DFT results

compound; symmetry; theory; remark; result
GaOScY2; No. 123; DFT-r2SCAN; -; "single-crystal elastic constant C11 181 GPa; single-crystal elastic constant C12 30.4 GPa; single-crystal elastic constant C13 63.3 GPa; single-crystal elastic constant C33 190 GPa; single-crystal elastic constant C44 58.8 GPa; single-crystal elastic constant C66 38.9 GPa"
MnPS3; R-3; r²SCAN+rVV10; -; "single-crystal elastic constant C11 111 GPa; single-crystal elastic constant C12 33.4 GPa; single-crystal elastic constant C13 7.5 GPa; single-crystal elastic constant C33 32.1 GPa; single-crystal elastic constant C44 8.3 GPa; single-crystal elastic constant C14 -0.2 GPa"
CuGa2NiRh4; No. 123; DFT-r2SCAN; -; "single-crystal elastic constant C11 363 GPa; single-crystal elastic constant C12 108 GPa; single-crystal elastic constant C13 185 GPa; single-crystal elastic constant C33 285 GPa; single-crystal elastic constant C44 127 GPa; single-crystal elastic constant C66 50.3 GPa"
GaS2Sc4; No. 63; DFT-r2SCAN; -; "single-crystal elastic constant C44 38.3 GPa; single-crystal elastic constant C55 54.1 GPa; single-crystal elastic constant C66 85.2 GPa"
As4Ba3H2O14; No. 15; DFT-r2SCAN; -; "single-crystal elastic constant C11 91.2 GPa; single-crystal elastic constant C12 38.2 GPa; single-crystal elastic constant C13 29.4 GPa; single-crystal elastic constant C22 69.2 GPa; single-crystal elastic constant C23 20.6 GPa; single-crystal elastic constant C33 65.8 GPa"
AgPS4; No. 2; r²SCAN+rVV10; -; "single-crystal elastic constant C24 11.9 GPa; single-crystal elastic constant C25 -11.2 GPa; single-crystal elastic constant C26 -10.9 GPa; single-crystal elastic constant C34 11.1 GPa; single-crystal elastic constant C35 -13.0 GPa; single-crystal elastic constant C36 -11.9 GPa"
F6Ge2Zn; No. 15; r²SCAN+rVV10; elastically unstable; single-crystal elastic constant C46 2.2 GPa
CuF6In; No. 12; r²SCAN+rVV10; -; "single-crystal elastic constant C44 11.7 GPa; single-crystal elastic constant C55 100 GPa; single-crystal elastic constant C66 11.8 GPa; single-crystal elastic constant C15 -27.8 GPa; single-crystal elastic constant C25 15.6 GPa; single-crystal elastic constant C35 1.9 GPa"